Calculated properties

β-Si3N4 [P63/m], C on Si's site next to a vacancy of Si | PBE0 (remark: the host may rearrange around C_Si–v_Si(-2); C_Si–v_Si can rearrange into a lower defect; v_Si can rearrange into a lower defect) | pair binding energy ((C_Si–Vac_Si)^{2-} formed from C_Si^{0} + Vac_Si^{2-}, positive means attraction) 1.41 eV
Mg3TeSe2 [Cc, #9] | hybrid DFT (HSE06) | calculated lowest direct bandgap 3.26 eV | bandgap calculated with spin–orbit coupling (SOC) 3.09 eV | calculated spin-orbit-corrected direct band-gap energy 3.09 eV